tetragonal GdPdBi (space group P4/nmm) / DFT (PBEsol) / ρ<sub>calc</sub> 9.960 g/cm³ / average distance from each atom to its closest neighbor 2.935 Å
tetragonal RuCu<sub>2</sub>Zn<sub>5</sub> (space group I4/mmm) / r2SCAN meta-GGA / ρ<sub>calc</sub> 8.79 g/cm³ / ΔE vs. competing phases 45 meV atom⁻¹ / cohesive energy E<sub>c</sub> 2.77 eV per atom / N(E<sub>F</sub>) 0.36 per eV per atom
orthorhombic Li<sub>2</sub>BeI<sub>4</sub> (space group Pnma) / r2SCAN+rVV10 / ρ<sub>calc</sub> 4.28 g/cm³ / ΔE vs. competing phases 2 meV atom⁻¹ / cohesive energy E<sub>c</sub> 2.91 eV per atom
monoclinic La<sub>2</sub>Pt<sub>4</sub>B (space group P2<sub>1</sub>/m) / r2SCAN meta-GGA (remark: elastically unstable) / ρ<sub>calc</sub> 12.5 g/cm³
NbWRu2Ni4Si10 (space group C2, No. 5) / r2SCAN meta-GGA / ρ<sub>calc</sub> 6.416 g/cm³ / average distance from each atom to its closest neighbor 2.373 Å / a-axis lattice constant 5.573 Å / b-axis lattice constant 16.58 Å / unit-cell edge length c 5.571 Å / β (conventional cell) 91.02 °
ZrFeP (space group Pnma), no spin / r2SCAN+rVV10 / ρ<sub>calc</sub> 7.19 g/cm³ / cohesive energy E<sub>c</sub> 5.80 eV per atom / N(E<sub>F</sub>) 0.727 per eV per atom
amorphous 52.7Al<sub>2</sub>O<sub>3</sub>–25.9Y<sub>2</sub>O<sub>3</sub>–21.4HfO<sub>2</sub> (mol%) / r2SCAN+rVV10 (remark: a learned potential made the glass) / volumetric mass density 4.707 g/cm³ / E 131 GPa / mean cationic coordination number ⟨CN⟩ 5.27 / average bond distance 2.025 Å / E<sub>form</sub> -3.49 eV per atom
tetragonal SrCoSb<sub>2</sub>S<sub>5</sub> (space group I4/mcm) / r2SCAN meta-GGA / ρ<sub>calc</sub> 4.34 g/cm³ / ΔE vs. competing phases 175 meV atom⁻¹ / cohesive energy E<sub>c</sub> 3.62 eV per atom